Simulation summary

1. ZnBeTe2 in I-42d, temperature: 300: r2SCAN+rVV10 largest principal value of the r2SCAN BTE lattice thermal conductivity tensor at 300 K 17.18 W/(m K), average LTC at 300 K excluding isotope scattering, from r2SCAN Boltzmann transport calculations 17.75 W/(m K), fractional four-phonon contribution to the inverse lifetime of heat-carrying phonons at 300 K from Boltzmann transport theory at the r2SCAN level 9.5 %, κ-weighted median phonon MFP (r2SCAN, BTE, 300 K) 206.1 nm, κ_L along a at 300 K (BTE, r2SCAN) 17.18 W/(m K), BTE-calculated b-direction phonon thermal conductivity κ_ph at 300 K in r2SCAN 17.18 W/(m K)
2. γ-In2Se3: r2SCAN+rVV10 largest principal value of the r2SCAN BTE lattice thermal conductivity tensor at 300 K 1.28 W/(m K)
3. wurtzite GaN in P63mc, temperature: 300, grain: 20: DFT-r2SCAN largest principal value of the r2SCAN BTE lattice thermal conductivity tensor at 300 K 232.16 W/(m K), average LTC at 300 K excluding isotope scattering, from r2SCAN Boltzmann transport calculations 314.76 W/(m K), fractional four-phonon contribution to the inverse lifetime of heat-carrying phonons at 300 K from Boltzmann transport theory at the r2SCAN level 5.7 %, κ-weighted median phonon MFP (r2SCAN, BTE, 300 K) 355.9 nm, κ_L along a at 300 K (BTE, r2SCAN) 229.74 W/(m K), BTE-calculated b-direction phonon thermal conductivity κ_ph at 300 K in r2SCAN 229.74 W/(m K) [measured: thermal conductivity 2 W/(cm K) (single crystal, 1e+18 carriers per cm³, in the basal plane, 298 K, n-type, laser flash)]
4. Li8O6Si in P6_3cm, No. 185: DFT-r2SCAN largest principal value of the r2SCAN BTE lattice thermal conductivity tensor at 300 K 9.06 W/(m K)
5. Ca6O8Pb in Fm-3m, No. 225: DFT-r2SCAN largest principal value of the r2SCAN BTE lattice thermal conductivity tensor at 300 K 7.67 W/(m K)
6. AlInS4Zn in I-4, No. 82: r2SCAN+rVV10 largest principal value of the r2SCAN BTE lattice thermal conductivity tensor at 300 K 10.43 W/(m K)
7. Ca3TeO6 in P21/c: DFT-r2SCAN largest principal value of the r2SCAN BTE lattice thermal conductivity tensor at 300 K 3.44 W/(m K)
8. cubic BN, temperature: 300: DFT-r2SCAN largest principal value of the r2SCAN BTE lattice thermal conductivity tensor at 300 K 849.76 W/(m K), average LTC at 300 K excluding isotope scattering, from r2SCAN Boltzmann transport calculations 1880.78 W/(m K), fractional four-phonon contribution to the inverse lifetime of heat-carrying phonons at 300 K from Boltzmann transport theory at the r2SCAN level 1.0 %, κ-weighted median phonon MFP (r2SCAN, BTE, 300 K) 316.6 nm, κ_L along a at 300 K (BTE, r2SCAN) 849.76 W/(m K), BTE-calculated b-direction phonon thermal conductivity κ_ph at 300 K in r2SCAN 849.76 W/(m K) [measured: thermal conductivity 6 W/(cm K), or 600 W/(m K) (cubic, 300 K)]